First-principles data

Within r2SCAN, HfPtAl in P-62c is found to have a mean interband ε2 from 800 to 2500 nm of 25.
Within r²SCAN+rVV10, Y$_4$BiSe$_3$ in Cmmm, No. 65 is found to have a mean interband ε2 from 800 to 2500 nm of 20.
Within r2SCAN, TiGa$_2$ in Cmmm, No. 65 is found to have a mean interband ε2 from 800 to 2500 nm of 33.
Within r2SCAN, Ca$_5$Ir$_{19}$P$_{12}$ in P$\bar{6}$2m, No. 189 is found to have a mean interband ε2 from 800 to 2500 nm of 30.
Within r2SCAN, Nb$_4$MoSi$_3$ in I4/mcm, No. 140 is found to have a mean interband ε2 from 800 to 2500 nm of 44.
Ti$_3$C$_2$S in P6$_3$/mmc, No. 194 was studied in r2SCAN, where its mean interband ε2 from 800 to 2500 nm equals 38.
Within r2SCAN, YB$_2$C in Pbam, No. 55 is found to have a mean interband ε2 from 800 to 2500 nm of 16.
Within r2SCAN, Mg2Ir2Si in P4/mbm is found to have a mean interband ε2 from 800 to 2500 nm of 9.0.
Within r²SCAN+rVV10, Bi$_2$Se in P$\bar{3}$m1, No. 164 is found to have a mean interband ε2 from 800 to 2500 nm of 18.
Within r2SCAN, HfAgIn$_2$ in P4/mmm, No. 123 is found to have a mean interband ε2 from 800 to 2500 nm of 25.
BaZr$_2$Se$_4$ in Cmcm, No. 63 was studied in r²SCAN+rVV10, where its mean interband ε2 from 800 to 2500 nm equals 7.7.
BaAu$_2$Si$_2$ in I4/mmm, No. 139 was studied in r2SCAN, where its mean interband ε2 from 800 to 2500 nm equals 15.
Within r2SCAN, La$_2$Ir$_4$GeP$_3$ in P$\bar{4}$m2, No. 115 is found to have a mean interband ε2 from 800 to 2500 nm of 23.
Within r2SCAN, ZrGe$_3$ in Cmcm, No. 63 is found to have a mean interband ε2 from 800 to 2500 nm of 41.
Y$_2$Si in Cmcm, No. 63 was studied in r2SCAN, where its mean interband ε2 from 800 to 2500 nm equals 27.
Sc3Zr2 in C2/c was studied in r2SCAN, where its mean interband ε2 from 800 to 2500 nm equals 32.